Calculated properties

r²SCAN run on CaSnTe2 (calcium tin telluride) in P1, triclinic finished: conventional cell volume = 131.0 Å³, number of atoms in the cell = 4, volume per atom = 32.74 Å³
r²SCAN run on AgTaO3 (silver tantalum oxide) in Im-3, cubic finished: conventional cell volume = 485.2 Å³, number of atoms in the cell = 40, volume per atom = 12.13 Å³